Computed values

Formula; Symmetry; Method; Result
zinc blende aluminum nitride; -; DFT-r2SCAN; "conventional cell volume 83.44 Å³; number of atoms in the cell 8"
MgCd4S5; I-4; PET-OMAD-S+D3(BJ) (machine-learned potential); "conventional cell volume 471.2 Å³; number of formula units Z 2; volume per atom 23.56 Å³"
K₂NaGeOF₅; I4mm; DFT-HSE06; "conventional cell volume 285.7 Å³; number of formula units Z 2"
In₂Sb₄N₃P₃; P3m1; rVV10; conventional cell volume (12 atoms) 277.8 Å³
Rh₅Co; P-3m1; DFT-r2SCAN; "conventional cell volume 80.23 Å³; number of atoms in the cell 6"
Mn₂CuCoSn₂; P-6m2; PET-OMat-S (machine-learned potential); "conventional cell volume 92.53 Å³; number of atoms in the cell 6; volume per atom 15.42 Å³"
AlGeSe; R-3m; r2SCAN+rVV10; "conventional cell volume (hexagonal axes) 435.8 Å³; number of formula units Z 6; volume per atom 24.21 Å³"
Ga₄P₂AsSb; P-42m; DFT-r2SCAN; "conventional cell volume 182.8 Å³; number of formula units Z 1"